Computed values

SevenNet-0 (machine-learned potential) predicts that cubic lead hafnate (Pmmm initial structure) has a formation energy from the elements of -2.58 eV per atom.

r2SCAN+rVV10 gives cubic K2AgPBr6 (Fm-3m) a crystallographic density D_x of 3.89 g/cc, an energy relative to competing phases of 61 meV per atom and a cohesive energy of 2.72 eV per atom.